First-principles data

| Formula | Symmetry | Functional | Result |
|---|---|---|---|
| orthorhombic Ni₂O₅P | Pnma, #62 | r2SCAN | unit cell volume 325.8 Å³; number of formula units Z 4 |
| monoclinic La₄PTeSe₂ | P2/m, #10 | r2SCAN | unit cell volume (Z = 1) 237.9 Å³; volume per atom 29.74 Å³ |
| hexagonal Zn₂PCl | P-6m2, #187 | r2SCAN | cell volume V 80.95 Å³; number of formula units Z 1 |
| monoclinic GeSiN₂O | Cm, #8 | MACE-MPA-0 (machine-learned potential) | unit-cell volume (20 atoms) 262.6 Å³ |